First-principles data

DFT-r2SCAN gives Er2O2Se (P-3m1) (at 600 K) a 50% thermal conductivity accumulation frequency of 81 cm^-1 and a 90% thermal conductivity accumulation frequency of 144 cm^-1.
r²SCAN+U gives Ag2Cu2F7 (C2/m) a mean atoms-in-molecules (AIM) basin volume for Ag of 16.9 Å3, a mean atoms-in-molecules (AIM) basin volume for Cu of 9.0 Å3 and a mean atoms-in-molecules (AIM) basin volume for F of 12.8 Å3.
r²SCAN+rVV10 gives AgC3N2H6S (P-1) an Ag-site Vzz of -9.65 ×10²¹ V/m², an EFG asymmetry parameter η at the Ag site of 0.80, a S-site Vzz of 20.4 ×10²¹ V/m², an EFG asymmetry parameter η at the S site of 0.23, an absolute value of the nuclear quadrupole coupling constant of sulfur of 34.2 MHz and a highest NQR transition frequency for S of 17.3 MHz.
DFT-r2SCAN predicts that PdInGa2 (Cmcm) has a modulus of rigidity of 35.2 GPa, an elastic modulus of 93.7 GPa, a Poisson ratio (ν) of 0.33, a theoretical density of 8.28 g/cm3, a bulk modulus B of 91.1 GPa and a universal anisotropic index of 1.7.
r²SCAN with HSE06 band edges gives Zr_Sc in Sc2Se2S (C2/m) (site 4g at 0 0.34 0, in the growth that favours it most) an E_form at the VBM (q = +1) of -1.13 eV and an E_form at the VBM (q = 0) of 0.38 eV.
MACE-MPA-0 (machine-learned potential) predicts that AgCu3Al8 (C222) has a K0 of 98 GPa.
r²SCAN with HSE06 band edges predicts that S vacancy in CuIn2PS2 (I-4m2) (remark: further charges may be stable) has a no. of unpaired electrons for defect charge -1 of 1.
DFT-PBEsol gives PuGa (R-3m) (remark: not the ground state) a theoretical density of 14.05 g/cm3, an average nearest-neighbor distance ⟨dNN⟩ of 2.857 Å, a lattice parameter a of 2.857 Å, a c lattice constant of 15.74 Å and a minimum distance from Ga to any other atom of 2.857 Å.
r²SCAN+SOC gives HfNiRhPd (Pmmm) a spin magnetization of 0.13 T.
r²SCAN+rVV10 predicts that Tl2PbCl2F2 (I4/mmm) has a hull distance of 85 meV/atom, a cohesive energy (E_coh) of 3.46 eV atom⁻¹, a theoretical density of 6.68 g/cm3 and a formation energy per atom including spin-orbit coupling of -1.616 eV atom⁻¹.
DFT-HSE06 gives In substituting for Ge in Ag2GeSiTe4 (Fmm2) (1 in 4) (remark: doubtful: it includes the strain energy of another functional's geometry) a substitution energy E_sub of -0.69 eV.
r²SCAN+rVV10 predicts that Pnma Ca2Sn (100) grown on P6_3mc AlN (10-10) has an interfacial work of separation of 1.68 J m⁻², a shortest interatomic distance across the interface of 2.37 Å and an interface dipole Δ of -0.881 eV.
DFT-r2SCAN predicts that RbCoH3 (P6_3/mmc) has a H-site Vzz of -0.58 ×10²¹ V/m², an EFG asymmetry parameter η at the H site of 0.35, an absolute value of the nuclear quadrupole coupling constant of hydrogen of 0.040 MHz and a highest NQR transition frequency for H of 0.034 MHz.
DFT-PBEsol predicts that HfZrC2 (P6_3/mmc) has a formation enthalpy of -0.89 eV atom⁻¹.
DFT-r2SCAN predicts that ZnO (I4/m) has a calculated minimum direct energy gap of 1.51 eV. As measured, ZnO (wurtzite, P63mc) has a band gap of 3.2 eV.
r²SCAN+D3(BJ) predicts that Zn6SeTe5 (R3) has a me* of 0.13 m_0.
DFT-r2SCAN gives MgCu2-type NpNi2 an interband imaginary permittivity ε″ at 3 eV of 23 and an interband imaginary permittivity ε″ at 5 eV of 8.8.
DFT-r2SCAN predicts that Mg2TiPt9 (P4/mmm) has a K0 of 222 GPa.
DFT-r2SCAN gives Pd5Cu3 (Fmmm) an unscreened intraband plasma energy of 4.99 eV, a minimum unscreened ħω_p over polarizations of 4.17 eV, a −ε1/ε2 at 633 nm of 0.66, a solar absorptance αs (opaque) of 30 %, a luminous transmittance T_lum for a 10 nm thin film of 26 % and a hyperbolic window width of 0.00 eV.
DFT-HSE06 gives Sb2InSe4Cl (C2/m) a calculated energy gap of 1.62 eV.
DFT-r2SCAN predicts that Zr3Pt (Cmcm) has an unscreened intraband plasma energy of 2.78 eV, a minimum unscreened ħω_p over polarizations of 2.38 eV, a lowest plasmon energy ħω_pl of 14.51 eV, a −ε1/ε2 at 633 nm of 0.13, a solar absorptance αs (opaque) of 38 % and a luminous transmittance T_lum for a 10 nm thin film of 18 %.
DFT-r2SCAN predicts that UAuGe (P6_3/mmc) has a free-carrier plasma frequency of 1.70 eV, a Fermi velocity vF (rms) of 1.63 ×10⁵ m/s, a ρ0 × λ of 30.5 ×10⁻¹⁶ Ω m², a minimum plasma energy ħω_p of 1.40 eV, a largest intraband plasma frequency of 2.18 eV and a ρλ product along the best axis of 19.6 ×10⁻¹⁶ Ω m².
DFT-r2SCAN predicts that PtGaTaO6 (P42nm) has a calculated energy gap of 1.52 eV.
r²SCAN+rVV10 and HSE06 predicts that Sr2VS4 (P2_1/m) has an ε∞ of 5.30, a n of 2.30, a birefringence Δn of 0.162, an optical reflectivity at photon energies below Eg of 0.156, an electronic polarisability of 24.3 Å³ per formula unit and a highest polar longitudinal optical phonon frequency of 501 cm^-1.